DFT results

W4CrFePtCu (P-1); DFT-r2SCAN; density 15.71 g cm⁻³; energy above the convex hull of competing phases 87 meV per atom; cohesion energy 6.23 eV per atom; D(E$_F$) 0.51 per eV per atom
HgCdO2 (C2/m); r2SCAN+rVV10; density 9.53 g cm⁻³; energy above the convex hull of competing phases -13 meV per atom; cohesion energy 2.84 eV per atom
Ti7Al6 (I4/mmm); DFT-r2SCAN; density 3.91 g cm⁻³; energy above the convex hull of competing phases 9 meV per atom; cohesion energy 4.59 eV per atom; D(E$_F$) 0.76 per eV per atom
melt-quenched amorphous As$_{21}$Ge$_{28}$Se$_{51}$; r2SCAN+rVV10 (remark: a learned potential made the glass); density 4.47 g cm⁻³
layered LiRhO$_2$; DFT-r2SCAN; density 6.27 g cm⁻³; energy above the convex hull of competing phases -15 meV per atom; cohesion energy 4.60 eV per atom
Au1 F7 Sn1 Sr1 (Ima2, No. 46); r2SCAN+rVV10; density 6.03 g cm⁻³; energy above the convex hull of competing phases 47 meV per atom; cohesion energy 4.36 eV per atom
amorphous B58Si42 oxynitride with 28% N; r2SCAN+rVV10 (remark: a learned potential made the glass); density 2.147 g cm⁻³; Young modulus 70.001 GPa; average coordination number of the cations 3.392; average nearest-neighbor bond length 1.530 Å; formation energy -2.161 eV per atom
Tc4GeAs3 (R3), no spin; DFT-r2SCAN; density 9.51 g cm⁻³; cohesion energy 4.87 eV per atom; D(E$_F$) 0.762 per eV per atom
Ba1 Cu3 O12 Rh4 (Im$\bar{3}$, No. 204); DFT-r2SCAN; density 7.45 g cm⁻³
Ba2 F10 Zn3 (C2/m, No. 12); r2SCAN+rVV10; density 5.47 g cm⁻³; energy above the convex hull of competing phases -2 meV per atom; cohesion energy 4.52 eV per atom
Y2Ti4O11 (R-3c); DFT-r2SCAN; density 4.90 g cm⁻³; cohesion energy 6.85 eV per atom
Hg1 O8 Sm1 W2 (P$\bar{1}$, No. 2); r2SCAN+rVV10; density 7.46 g cm⁻³; energy above the convex hull of competing phases 32 meV per atom
In1 O4 Sc1 Sr1 (Pmc2$_1$, No. 26); DFT-r2SCAN; density 5.73 g cm⁻³; energy above the convex hull of competing phases 13 meV per atom; cohesion energy 5.72 eV per atom
ordered Sc$_{4.5}$Al$_{1.5}$N (P$\bar{3}$m1, No. 164); DFT-r2SCAN; density 3.29 g cm⁻³; energy above the convex hull of competing phases 35 meV per atom; cohesion energy 4.95 eV per atom; D(E$_F$) 0.76 per eV per atom
Magnéli phase V$_6$O$_{11}$; r2SCAN+rVV10; density 4.76 g cm⁻³; energy above the convex hull of competing phases 0 meV per atom; cohesion energy 6.30 eV per atom; D(E$_F$) 0.28 per eV per atom
Au1 S8 Sc5 (F$\bar{4}$3m, No. 216); DFT-r2SCAN; density 3.676 g cm⁻³; mean nearest-neighbor separation 2.488 Å; unit-cell edge length a 10.70 Å; mean distance between the gold site and the 4 closest atoms 2.478 Å
Ni1 O2 Sr1 (Cmcm, No. 63); r2SCAN+U; density 5.36 g cm⁻³; energy above the convex hull of competing phases 128 meV per atom
Al1 Ca4 Cd1 Ni4 (Pmmm, No. 47); DFT-r2SCAN; density 4.390 g cm⁻³; mean nearest-neighbor separation 2.658 Å; unit-cell edge length a 4.102 Å; b-axis lattice constant 5.538 Å; unit-cell parameter c 8.901 Å; mean distance between the Ni site and its first-shell neighbors 2.779 Å
Ta3P (P42/n); DFT-r2SCAN; density 14.68 g cm⁻³; energy above the convex hull of competing phases -54 meV per atom; cohesion energy 7.48 eV per atom; D(E$_F$) 0.50 per eV per atom; vs measured: density 14.746 g/cm³ (X-ray)
cubic ZrV$_2$O$_7$ (Pa$\bar{3}$, No. 205); DFT-r2SCAN; density 2.86 g cm⁻³; energy above the convex hull of competing phases -35 meV per atom; cohesion energy 6.38 eV per atom; vs measured: density 3.0223 g/cm³ (cubic, ceramic, 300 K, XRD Rietveld refinement)
melt-quenched amorphous SiSrO$_x$N$_y$ (Si:Sr = 89:11, O:N = 37:63); r2SCAN+rVV10 (remark: a learned potential made the glass); density 3.021 g cm⁻³; Young modulus 146.596 GPa; average coordination number of the cations 4.332; average nearest-neighbor bond length 1.902 Å; formation energy -1.753 eV per atom
Rh2Nb4O15 (C2/c); DFT-r2SCAN; density 5.57 g cm⁻³; energy above the convex hull of competing phases 117 meV per atom; cohesion energy 5.86 eV per atom
SrIrO4 (Pbcm); DFT-r2SCAN; density 7.58 g cm⁻³; energy above the convex hull of competing phases 13 meV per atom; cohesion energy 5.00 eV per atom
Sr7PdGa16Te16Se16 (C2); HSEsol; density 5.25 g cm⁻³; energy above the convex hull of competing phases 43 meV per atom
amorphous Si8Se78Te14; r2SCAN+rVV10 (remark: a learned potential made the glass); density 4.25 g cm⁻³
Ag1 Al5 Ba1 Ni1 (C2/m, No. 12); DFT-r2SCAN; density 4.684 g cm⁻³; mean nearest-neighbor separation 2.562 Å; unit-cell edge length a 8.365 Å; b-axis lattice constant 10.21 Å; unit-cell parameter c 8.350 Å; conventional unit-cell parameter β 119.3 degrees
melt-quenched amorphous S$_{35}$Si$_{15}$Te$_{50}$; r2SCAN+rVV10 (remark: a learned potential made the glass; the alloy has partly unmixed); density 4.11 g cm⁻³
ordered FeSi$_{0.25}$Ge$_{0.75}$ (Im$\bar{3}$m, No. 229); DFT-r2SCAN; density 8.629 g cm⁻³; mean nearest-neighbor separation 2.448 Å; unit-cell edge length a 5.653 Å; average distance from Si to its 8 nearest neighbors 2.448 Å; average distance from Ge to its 8 nearest neighbors 2.448 Å
Ba2Cu2Sn (C2/c); DFT-r2SCAN; density 6.20 g cm⁻³
CdPtF6 (P-31c); DFT-r2SCAN; density 6.369 g cm⁻³; mean nearest-neighbor separation 1.979 Å; unit-cell edge length a 5.077 Å; unit-cell parameter c 9.847 Å; mean distance between the cadmium site and the 6 closest atoms 2.232 Å; vs measured: CdPtF6 (LiSbF6 type, R-3): density 6.28 g/cm³ (powder)
Mo5 Ni1 P2 (P$\bar{4}$, No. 81); r2SCAN+rVV10; density 9.04 g cm⁻³; energy above the convex hull of competing phases 27 meV per atom; cohesion energy 5.64 eV per atom; D(E$_F$) 0.63 per eV per atom
Ir1 Li2 Se5 Te1 (P2$_1$/c, No. 14); DFT-HSE06; density 6.23 g cm⁻³